First-principles data

Y3NbO7 (No. 2) by r2SCAN -> electron effective mass at 4° from the c axis 1.0 m_0, effective electron mass at 8° to the b* axis 2.5 m_0